Calculated properties

Within DFT-HSE06, YPtZnAl2 (I4mm) is found to have an E_form of -0.86 eV atom⁻¹.

WV₂CrN₄ (Cmmm, No. 65) was studied in N12, where its E_form equals -0.50 eV atom⁻¹.

Within DFT-r2SCAN, NbWMn₆ (Cmme, No. 67) is found to have an E_form of 0.01 eV atom⁻¹.

SrSn₂As₂ (R3̄m, No. 166) was studied in r2SCAN+rVV10, where its E_form equals -0.66 eV atom⁻¹.

ZnAl₄P₄S (R3m, No. 160) was studied in DFT-PBEsol, where its E_form equals -0.63 eV atom⁻¹.

Zr₂(AsO₄)₂(SO₄) (Cc, No. 9) was studied in DFT-r2SCAN, where its E_form equals -2.22 eV atom⁻¹.

Within DFT-r2SCAN, Ba₄Sn (I4/m, No. 87) is found to have an E_form of -0.36 eV atom⁻¹.

NaNi3O6 (C2/m) was studied in r2SCAN+U, where its E_form equals -1.04 eV atom⁻¹.

AgAu2F12 (P-1) was studied in r2SCAN+rVV10, where its E_form equals -1.10 eV atom⁻¹.

Zr2Ni3Si (P63/mmc) was studied in DFT-r2SCAN, where its E_form equals -0.64 eV atom⁻¹.

Within DFT-r2SCAN, Pr₅Mg₄₁ (I4/m, No. 87) is found to have an E_form of -0.08 eV atom⁻¹.

Within r2SCAN+rVV10+SOC, a sheet of Bi2SbGaTe6 (Pm) (1 layer) (remark: doubtful: it includes the strain energy of another functional's geometry) is found to have an E_form of -0.09 eV atom⁻¹.

Within PET-MAD-S 1.6 (machine-learned potential), ordered Sn₀.₃₇₅Si₀.₃₇₅Ge₀.₂₅ (Cm, No. 8) is found to have an E_form of 0.14 eV atom⁻¹.

Within r2SCAN+U, Ra₂MnGe₂O₇ (P4̄2₁m, No. 113) is found to have an E_form of -2.46 eV atom⁻¹.

Dy(NO₃)₃ (P2₁/c, No. 14) was studied in r2SCAN+rVV10, where its E_form equals -1.10 eV atom⁻¹.

Within BEEF-vdW, Pd₅ZnSb (P4/mmm, No. 123) is found to have an E_form of -0.39 eV atom⁻¹.

Pa₄OsRh₃ (Pmm2, No. 25) was studied in DFT-r2SCAN, where its E_form equals -0.71 eV atom⁻¹.

BaSrGe₄P₄ (P2/m, No. 10) was studied in PET-OMAD-S (machine-learned potential) (remark: doubtful: it includes the strain energy of another functional's geometry), where its E_form equals -0.43 eV atom⁻¹.

YCoSi (Pnma, No. 62) was studied in DFT-r2SCAN, where its E_form equals -0.66 eV atom⁻¹.

Y₅Mg₄Ga (P4/mmm, No. 123) was studied in DFT-r2SCAN, where its E_form equals -0.23 eV atom⁻¹.

ZrTiSi (I4/mmm, No. 139) was studied in DFT-r2SCAN, where its E_form equals -0.81 eV atom⁻¹.

ScNiRhGa (F4̄3m, No. 216) was studied in DFT-r2SCAN, where its E_form equals -0.74 eV atom⁻¹.

MnFeIr2Co2Ga2 (P-4m2) was studied in DFT-r2SCAN, where its E_form equals -0.41 eV atom⁻¹.

Mg2IrSn (P63/mmc) was studied in DFT-r2SCAN, where its E_form equals -0.45 eV atom⁻¹.

RbNbS₂ (P6̄m2, No. 187) was studied in DFT-r2SCAN, where its E_form equals -1.34 eV atom⁻¹.

Within r2SCAN+rVV10, Ag₂CuSnSe₄ (I4̄, No. 82) is found to have an E_form of -0.24 eV atom⁻¹.

Zn₅GaAl₂ (Immm, No. 71) was studied in DFT-r2SCAN, where its E_form equals 0.12 eV atom⁻¹.

Within PET-MAD-S 1.6 (machine-learned potential), In₂Sn₂IBr₅ (Cm, No. 8) is found to have an E_form of -0.86 eV atom⁻¹.

VRhIrZn (Pmm2, No. 25) was studied in DFT-r2SCAN, where its E_form equals -0.49 eV atom⁻¹.

Within r2SCAN+rVV10, Co3PdTe8 (C2/m) is found to have an E_form of -0.22 eV atom⁻¹.

FeNi₂ (Pnma, No. 62) was studied in DFT-r2SCAN, where its E_form equals -0.10 eV atom⁻¹.

SrInRhO₄ (P1̄, No. 2) was studied in DFT-r2SCAN, where its E_form equals -1.90 eV atom⁻¹.